Computed values

Ca<sub>8</sub>In<sub>2</sub>Bi in C2/m by r²SCAN → elastic stiffness constant C<sub>44</sub> 25.8 GPa, elastic stiffness constant C<sub>55</sub> 6.5 GPa, elastic stiffness constant C<sub>66</sub> 23.3 GPa, elastic stiffness constant C<sub>15</sub> -7.2 GPa, elastic stiffness constant C<sub>25</sub> 0.2 GPa, elastic stiffness constant C<sub>35</sub> -1.6 GPa
LaHTe<sub>2</sub> in P2<sub>1</sub>/m by HSE12s → calculated minimum direct band gap 1.918 eV
Ac2NiNpO8 in P-1 by r2SCAN+U → conduction-band effective mass along a 8.9 m0
HfCu<sub>4</sub>Zn in F-43m, [110] axis strained uniaxially by -1% by r²SCAN → mean density of states in a window of roughly ±0.2 eV centred on E<sub>F</sub> 0.170 states/eV per atom, E<sub>strained</sub> − E<sub>unstrained</sub> 0.874 meV atom⁻¹, uniaxial stress (+ tensile, − compressive) -2.018 GPa
PtCu<sub>14</sub>Au in Amm2 by r²SCAN → N(E<sub>F</sub>) 0.29 per eV per atom
EuIn<sub>4</sub> in C2/m by r²SCAN → electric field gradient (EFG) V<sub>zz</sub> at europium nuclei 4.15 ×10²¹ V/m², europium electric field gradient (EFG) asymmetry parameter 0.56, Eu NQCC (absolute value) 90.6 MHz, maximum europium nuclear quadrupole resonance (NQR) frequency 25.8 MHz
MgPt<sub>5</sub>Si in P4/mmm by r²SCAN → cell volume per atom 15 Å³/atom
BaAu2O4 in I41/a, F on O's site by r2SCAN with HSE06 band edges (remark: further charges may be stable) → unpaired electron count at charge +1 0.00, unpaired electron count at charge 0 1
SrMgPdSn2 in P4/nmm, (100) surface, ending in SrMgPdSn2 over SrMgPdSn2 by r²SCAN → E<sub>surf</sub> 0.9 J/m^2
β-Fe<sub>2</sub>O(PO<sub>4</sub>), (110) slab, top layer a half layer of Fe<sub>2</sub>O<sub>4</sub>, then OP, Fe<sub>2</sub>O<sub>4</sub> and OP, pattern: 2 of 2 that end so by r²SCAN → half the trace of the surface stress tensor (tensile positive) 0.2 N/m
Sc<sub>4</sub>NiPt<sub>2</sub>Au in R-3m by PET-OMat-S (machine-learned potential) → lowest optical-branch frequency at the BZ center (negative for an imaginary mode) 48.93 cm-1
Zn<sub>2</sub>SeS in P-4m2 by r²SCAN → direction-averaged CLTE at 300 K (full QHA with r2SCAN) 7.9 10⁻⁶/K, r²SCAN fraction of the positive part of CTE(300 K) compensated by modes with γ<sub>i</sub> < 0 10 %
Tb2Ru3Ge5 in Ibam by r²SCAN → CIELAB lightness 73, CIELAB red-green coordinate a* -2, colour coordinate b* 1, metric chroma C*<sub>ab</sub> 2
Mg<sub>0.25</sub>Zn<sub>0.75</sub>GeP<sub>2</sub> in I-42d, random substitutional alloy by r²SCAN → formation energy from the elements -0.3 eV/atom
C<sub>14</sub>H<sub>15</sub>ClO<sub>2</sub> in P2<sub>1</sub> by r2SCAN+rVV10 → electron density-of-states effective mass 8.2 m0, effective DOS N<sub>c</sub> (T = 300 K) 5.9e+20 cm⁻³, E<sub>CB2</sub> − E<sub>CB1</sub> 0.00 eV, effective mass of a hole (m*<sub>h</sub>) 13 m0, valence-band density-of-states effective mass 12 m0, N<sub>v</sub> at 300 K 1.1e+21 cm⁻³
Sc<sub>2</sub>InYN<sub>4</sub> in R-3m by PET-OMat-S+D3(BJ) (machine-learned potential) → Voigt–Reuss–Hill shear modulus 114.9 GPa, aggregate Young's modulus Y (VRH) 284.5 GPa, elastic stiffness c11 351.5 GPa, elastic stiffness c12 104.7 GPa, elastic stiffness c13 94.01 GPa, elastic stiffness c33 342.3 GPa
Cu<sub>5</sub>Au<sub>4</sub> in I4/mmm by r²SCAN → mean ε2 over 800–2500 nm (interband only, no Drude term) 18
La<sub>3</sub>CBi in Cmmm by r2SCAN+rVV10 → resistivity–mean free path product along the worst axis 36.2 ×10⁻¹⁶ Ω m², degree of spin polarization of the current -8 %
zircon-type scandium arsenate by HSE06 → ε<sub>inf</sub> 3.57, refractive index 1.89, optical anisotropy Δn 0.135, reflectance in the transparent region below the gap 0.095, clamped-ion polarisability 7.63 Å³ per formula unit
Sr<sub>4</sub>N<sub>2</sub>Se in Cmcm, 300 K by r²SCAN → frequency below which phonons contribute 50% of κ<sub>L</sub> in 100 nm grains 68 cm-1, frequency below which phonons contribute 90% of κ<sub>L</sub> in 100 nm grains 229 cm-1
AuAg<sub>2</sub> in C2/m, (001) in-plane biaxial strain of -2.25%, no out-of-plane cell relaxation by r²SCAN → mean density of states in a window of roughly ±0.2 eV centred on E<sub>F</sub> 0.241 states/eV per atom, E<sub>strained</sub> − E<sub>unstrained</sub> 15.41 meV atom⁻¹, average in-plane stress (tensile positive) -6.784 GPa
Ru<sub>5</sub>Al<sub>6</sub>Ge in Immm by r²SCAN → resistivity–mean free path product along the worst axis 27.9 ×10⁻¹⁶ Ω m²
Na<sub>3</sub>Sc<sub>2</sub>PuS<sub>6</sub> in C2/m by HSE06 → calculated band-gap energy 2.4 eV
Ge4SeTe3 in P2/c, (110) surface, 10.4 Å film by optB86b-vdW (remark: doubtful: the cells may differ in a second way, such as a distortion that only some of them made, so their differences needn't come from the stated change) → surface ionization energy 4.6 eV